| compound | symmetry | functional | result |
|---|---|---|---|
| RbBiBe2F8 | R32 | DFT-r2SCAN | 4p-projected electron count per Rb site in the occupied bands 6.0; rubidium 4p band centre (filled states only, valence band top at zero) -6.44 eV; 6s-projected electron count per Bi site in the occupied bands 1.9; bismuth 6s band centre (filled states only, valence band top at zero) -6.93 eV; 6p-projected electron count per Bi site in the occupied bands 0.9; bismuth 6p band centre (filled states only, valence band top at zero) -4.11 eV |
| LiAg3O2 | Ibam | DFT-r2SCAN | 4d-projected electron count per Ag site in the occupied bands 9.7; silver 4d band centre (filled states only, valence band top at zero) -3.70 eV; 2p-projected electron count per O site in the occupied bands 5.1; oxygen 2p band centre (filled states only, valence band top at zero) -3.46 eV |
| cubic Na2MoO4 | - | DFT-r2SCAN | 4d-projected electron count per Mo site in the occupied bands 3.4; molybdenum 4d band centre (filled states only, valence band top at zero) -3.17 eV; 2p-projected electron count per O site in the occupied bands 4.9; oxygen 2p band centre (filled states only, valence band top at zero) -1.41 eV |
| Tc2O3F3 | R-3 | DFT-r2SCAN | 4d-projected electron count per Tc site in the occupied bands 4.7; band center ε_4d − E_F of occupied Tc states -4.30 eV; 2p-projected electron count per O site in the occupied bands 4.7; band center ε_2p − E_F of occupied O states -5.13 eV; 2p-projected electron count per F site in the occupied bands 5.6; band center ε_2p − E_F of occupied F states -5.60 eV |